Computed values

Formula & Space group & Theory & Result \\
\hline
NiAuIn & P6_3/mmc, hexagonal & PBE & unit cell volume (Z = 2) 103.7 Å³ \\
Zr4AuGaN2 & P-6m2, hexagonal & r2SCAN & unit cell volume 130.6 Å³; number of formula units Z 1; volume per atom 16.32 Å³ \\
Cs2Rb4OTe2 & C2/m & r2SCAN+D3(BJ)-ATM & unit cell volume 688.6 Å³; number of atoms in the cell 18; volume per atom 38.25 Å³ \\
SiN2 & Pa-3, cubic & PBEsol & unit cell volume 87.60 Å³; number of formula units Z 4 \\
LaCu2Au4 & R-3m, rhombohedral & r2SCAN & unit cell volume (hexagonal axes, 21 atoms) 405.7 Å³ \\
KMn(CO3)F & P-6c2, hexagonal & r2SCAN & unit cell volume (Z = 2) 191.0 Å³ \\
PbMg2HgTe4 & P2/m, monoclinic & PET-OMat-S (machine-learned potential) & unit cell volume 239.9 Å³; number of formula units Z 1; volume per atom 29.98 Å³ \\
Mg2PbSe2S & C2/m & HSE06 & unit cell volume 267.5 Å³; number of formula units Z 2 \\
SrCd2Ga2 & I4/mmm & PBEsol & unit cell volume (10 atoms) 226.8 Å³; volume per atom 22.68 Å³ \\
CoAl3 & Cmcm, orthorhombic & r2SCAN+rVV10 & unit cell volume 213.9 Å³; number of formula units Z 4 \\
Zr5HgC4 & P-3m1 & r2SCAN & unit cell volume 303.6 Å³; number of atoms in the cell 20 \\
Sc2RhGa & Fm-3m, cubic & r2SCAN+rVV10 & unit cell volume (Z = 4) 279.8 Å³; volume per atom 17.49 Å³ \\
SnSi5C4Ge2 & P3m1, trigonal & SevenNet-0 (machine-learned potential) & unit cell volume 172.4 Å³; number of formula units Z 1 \\
TaNb2V2N5 & P3m1 & optB88-vdW & unit cell volume (Z = 1) 100.9 Å³ \\
Ag2BiGaSe4 & I-4, tetragonal & WC & unit cell volume (Z = 2) 441.5 Å³ \\
ordered Rb0.5Na1.5AgAs & Pm, monoclinic & r2SCAN+rVV10 & unit cell volume 201.8 Å³; number of atoms in the cell 8 \\
AgCu4Al5 & C2/m, monoclinic & PET-OMat-S (machine-learned potential) & unit cell volume (Z = 2) 295.8 Å³ \\
Mn6IrFeN2 & Fm-3m, cubic & PET-OMat-S (machine-learned potential) & unit cell volume 439.2 Å³; number of formula units Z 4 \\
CaScAuSn & F-43m, cubic & r2SCAN & unit cell volume 371.0 Å³; number of atoms in the cell 16 \\
LaMgAg & P-62m & r2SCAN & unit cell volume 237.0 Å³; number of formula units Z 3 \\
GaAl3As2BiSb & Cm & r2SCAN & unit cell volume 424.9 Å³; number of atoms in the cell 16; volume per atom 26.56 Å³ \\
Ca2AsPS6 & R3, rhombohedral & rVV10 & unit cell volume (hexagonal axes, 30 atoms) 733.5 Å³ \\
Ti5Ru4Al & P4/mmm, tetragonal & r2SCAN & unit cell volume (Z = 1) 147.1 Å³ \\
Au3Ge & Fm-3m, cubic & r2SCAN & unit cell volume 285.8 Å³; number of atoms in the cell 16 \\